Calculated properties

K2Zn4Mn2Si4O15 (space group Imm2, No. 44) was studied in r²SCAN+U and HSE06, where its electronic contribution to the dielectric constant equals 2.71, its vibrational part of the static dielectric constant equals 4.08, its refractive index equals 1.65, its birefringence magnitude equals 0.015, its R (below Eg) equals 0.060 and its electronic polarizability volume equals 32.1 Å³ per formula unit.
TlDySe2 (space group R-3m) was studied in HSE06, where its electronic contribution to the dielectric constant equals 7.26, its refractive index equals 2.69, its birefringence magnitude equals 0.134, its R (below Eg) equals 0.210 and its electronic polarizability volume equals 18.3 Å³ per formula unit.
In the lab, Zn3(AsO4)2·8H2O (C2/m) shows a refractive index of 1.638 (koettigite, at 589 nm). Within HSE06, Zn3(AsO4)2·8H2O (space group C2/m, No. 12) is found to have an electronic contribution to the dielectric constant of 2.70, a refractive index of 1.64, a birefringence magnitude of 0.054, a R (below Eg) of 0.059 and an electronic polarizability volume of 26.2 Å³ per formula unit.
Within HSE06, Cu2ZnGeTe2S2 (space group Fmm2, No. 42) is found to have an electronic contribution to the dielectric constant of 8.94, a refractive index of 2.99, a birefringence magnitude of 0.158, a R (below Eg) of 0.249 and an electronic polarizability volume of 31.4 Å³ per formula unit.
Within r2SCAN, Bi12RuO20 (space group I23, No. 197) (remark: has imaginary modes) is found to have an electronic contribution to the dielectric constant of 6.44, a refractive index of 2.54, a birefringence magnitude of 0.000, a R (below Eg) of 0.189, an electronic polarizability volume of 82.5 Å³ per formula unit and a highest polar LO phonon frequency of 620 cm^-1.
Within HSE06, SrCo2(PO4)2 (space group P-1, No. 2) is found to have an electronic contribution to the dielectric constant of 2.70, a refractive index of 1.64, a birefringence magnitude of 0.040, a R (below Eg) of 0.059 and an electronic polarizability volume of 15.3 Å³ per formula unit.
molybdenum tetrafluoride (space group P1, No. 1) was studied in HSE06, where its electronic contribution to the dielectric constant equals 2.79, its refractive index equals 1.67, its birefringence magnitude equals 0.219, its R (below Eg) equals 0.063 and its electronic polarizability volume equals 5.49 Å³ per formula unit.
melilite-type Ba2MnGe2O7 was studied in HSE06, where its electronic contribution to the dielectric constant equals 3.00, its refractive index equals 1.73, its birefringence magnitude equals 0.001, its R (below Eg) equals 0.072 and its electronic polarizability volume equals 19.2 Å³ per formula unit.
Within r2SCAN, CsYP2O7 (space group P21/c) is found to have an electronic contribution to the dielectric constant of 2.52, a vibrational part of the static dielectric constant of 4.48, a refractive index of 1.59, a birefringence magnitude of 0.011, a R (below Eg) of 0.052 and an electronic polarizability volume of 14.9 Å³ per formula unit.
Al2TiBr8 (space group C2/c, No. 15) was studied in HSE06, where its electronic contribution to the dielectric constant equals 3.14, its refractive index equals 1.77, its birefringence magnitude equals 0.086, its R (below Eg) equals 0.077 and its electronic polarizability volume equals 33.3 Å³ per formula unit.
tetragonal lutetium pyrogermanate was studied in r2SCAN, where its electronic contribution to the dielectric constant equals 3.57, its vibrational part of the static dielectric constant equals 7.21, its refractive index equals 1.89, its birefringence magnitude equals 0.010, its R (below Eg) equals 0.095 and its electronic polarizability volume equals 15.2 Å³ per formula unit.
Within r²SCAN and r²SCAN+rVV10, MgSb4Se7 (space group C2/m) (remark: has imaginary modes) is found to have an electronic contribution to the dielectric constant of 16.4, a refractive index of 4.05, a birefringence magnitude of 1.365, a R (below Eg) of 0.365, an electronic polarizability volume of 64.4 Å³ per formula unit and a highest polar LO phonon frequency of 298 cm^-1.
Within r2SCAN, SnTaV3O12 (space group R3c, No. 161) is found to have an electronic contribution to the dielectric constant of 3.74, a vibrational part of the static dielectric constant of 11.7, a refractive index of 1.93, a birefringence magnitude of 0.055, a R (below Eg) of 0.101 and an electronic polarizability volume of 32.8 Å³ per formula unit.
AgInGa4Te8 (space group C2, No. 5) was studied in r²SCAN and r²SCAN+rVV10, where its electronic contribution to the dielectric constant equals 9.65, its vibrational part of the static dielectric constant equals 2.82, its refractive index equals 3.11, its birefringence magnitude equals 0.044, its R (below Eg) equals 0.263 and its electronic polarizability volume equals 78.4 Å³ per formula unit.
Within r²SCAN and r²SCAN+rVV10, Cs2MoO2S2 (space group P21/c, No. 14) is found to have an electronic contribution to the dielectric constant of 3.27, a vibrational part of the static dielectric constant of 2.86, a refractive index of 1.81, a birefringence magnitude of 0.154, a R (below Eg) of 0.083 and an electronic polarizability volume of 20.3 Å³ per formula unit.
Within HSE06, silver tantalate (space group R-3c, No. 167) is found to have an electronic contribution to the dielectric constant of 5.33, a refractive index of 2.31, a birefringence magnitude of 0.003, a R (below Eg) of 0.156 and an electronic polarizability volume of 8.54 Å³ per formula unit.